{"formula": "IrCaN", "sg": "P4₂/mmc", "xc": "HISS", "remark": "doubtful: it relaxed to a cell whose proportions differ from the given one's by over 8%", "unit cell volume [Å³]": 99.21, "number of formula units Z": 2}
{"formula": "CaBe2Sb2", "sg": "P-3m1", "xc": "DFT-HSE06", "volume of the unit cell (5 atoms) [Å³]": 110.2}
{"formula": "TiTaSiC₃", "sg": "P3m1", "xc": "DFT-PBEsol", "unit cell volume [Å³]": 74.46, "number of formula units Z": 1}
{"formula": "GeBr₂F₂", "sg": "C2/c", "xc": "r2SCAN+rVV10", "volume of the conventional unit cell (Z = 4) [Å³]": 480.2}
{"formula": "IrTiGe", "sg": "P6̄m2", "xc": "OFR2", "unit cell volume [Å³]": 44.51, "number of atoms in the cell": 3, "volume per atom [Å³]": 14.84}
{"formula": "AlCdY", "sg": "P6₃/mmc", "xc": "DFT-PBEsol", "conventional cell volume [Å³]": 132.4, "number of atoms in the cell": 6}
{"formula": "MgSnF6", "sg": "R-3", "xc": "PET-MAD-S 1.6 (machine-learned potential)", "unit cell volume (hexagonal axes) [Å³]": 317.5, "number of formula units Z": 3}
{"formula": "2H-gallium antimonide", "xc": "PET-OMAD-S (machine-learned potential)", "unit cell volume (4 atoms) [Å³]": 114.0}